Within PBEsol, LiAgNiTe2 [C2/m] is found to have a cell volume of 242.5 Å³ and a number of formula units Z of 2.